formula & symmetry & system & theory & remark & result \\
\hline
SrAs2O6 & P-31m & Ni at the As position & DFT-HSE06 & - & charge-state transition level (1−/0) referenced to the VBM 1.20 eV; charge-state transition level (1−/0) under the CBM 4.39 eV; charge-state transition level (2−/1−) referenced to the VBM 3.86 eV; charge-state transition level (2−/1−) under the CBM 1.73 eV; charge-state transition level (3−/2−) referenced to the VBM 4.70 eV; charge-state transition level (3−/2−) under the CBM 0.89 eV \\
MgSi2B12 & Pnma & Al at the Si position, site 4c at 0.08 0.25 0.87 & r²SCAN with HSE06 band edges & - & charge-state transition level (1−/0) referenced to the VBM 1.26 eV; charge-state transition level (1−/0) under the CBM 1.38 eV \\
BiGeTe3 & P-31m & Sb at the Te position & r²SCAN+rVV10 with HSE06 band edges & - & charge-state transition level (0/1+) referenced to the VBM 0.01 eV; charge-state transition level (0/1+) under the CBM 0.74 eV; charge-state transition level (1−/0) referenced to the VBM 0.01 eV; charge-state transition level (1−/0) under the CBM 0.74 eV \\
SrSiO3 & Pm-3m & interstitial O & r²SCAN with HSE06 band edges & - & charge-state transition level (2−/0) referenced to the VBM 4.42 eV; charge-state transition level (2−/0) under the CBM 0.29 eV \\
β-Mg2P2O7 & C2/m & Sc on Mg's site & r²SCAN with HSE06 band edges & - & charge-state transition level (0/1+) referenced to the VBM 5.96 eV; charge-state transition level (0/1+) under the CBM 1.54 eV \\
CaSc2TiO6 & R3 & Ti on Sc's site, site 3a at 0 0 0.22 & DD-RSH-CAM & further charges may be stable & charge-state transition level (0/1+) referenced to the VBM 4.59 eV \\
Au3SbS3 & R3c & N at the S position & DFT-HSE06 & - & charge-state transition level (1−/0) referenced to the VBM 0.83 eV; charge-state transition level (1−/0) under the CBM 1.18 eV \\
Cu2HfTe3 & C2/m & interstitial H & r²SCAN with HSE06 band edges & - & charge-state transition level (0/1+) referenced to the VBM 0.14 eV; charge-state transition level (0/1+) under the CBM 0.41 eV; charge-state transition level (1−/0) referenced to the VBM 0.16 eV; charge-state transition level (1−/0) under the CBM 0.39 eV \\
ZnHgTe2 & P-4m2 & Nd at the Hg position & r²SCAN+rVV10 with HSE06 band edges & 4f levels left out & charge-state transition level (0/1+) referenced to the VBM 0.96 eV; charge-state transition level (0/1+) under the CBM 0.00 eV \\
CuHoS2 & Pnma & Zr at the Ho position & DD-RSH-CAM & further charges may be stable; 4f levels left out & charge-state transition level (0/1+) referenced to the VBM 2.09 eV; charge-state transition level (0/1+) under the CBM 0.95 eV; charge-state transition level (1−/0) referenced to the VBM 2.84 eV; charge-state transition level (1−/0) under the CBM 0.19 eV \\
chalcopyrite CuBS2 & - & F at the S position & DFT-HSE06 & - & charge-state transition level (0/1+) referenced to the VBM 1.71 eV; charge-state transition level (0/1+) under the CBM 1.05 eV; charge-state transition level (1−/0) referenced to the VBM 2.18 eV; charge-state transition level (1−/0) under the CBM 0.58 eV \\
AgIn3P2Te2 & P-4m2 & F on Te's site & DFT-HSE06 & - & charge-state transition level (0/1+) referenced to the VBM 0.72 eV; charge-state transition level (0/1+) under the CBM 0.00 eV \\
Zr7Cu4S16 & R3m & vacancy on the Cu sublattice, site 3a at 0 0 0.12 & DFT-HSE06 & further charges may be stable & charge-state transition level (1−/0) referenced to the VBM 0.02 eV; charge-state transition level (1−/0) under the CBM 1.07 eV \\
InBiS3 & P21/m & Co at the In position & DFT-HSE06 & - & charge-state transition level (1−/2+) referenced to the VBM 0.48 eV; charge-state transition level (1−/2+) under the CBM 1.49 eV \\
scandium fluoride & Pm-3m & Sc interstitial & DD-RSH-CAM & - & charge-state transition level (2+/3+) referenced to the VBM 8.75 eV; charge-state transition level (2+/3+) under the CBM 5.34 eV \\
HgZnSe2 & I-42d & Nd on Hg's site & r²SCAN+rVV10 with HSE06 band edges & 4f levels left out & charge-state transition level (0/1+) referenced to the VBM 1.00 eV; charge-state transition level (0/1+) under the CBM 0.00 eV \\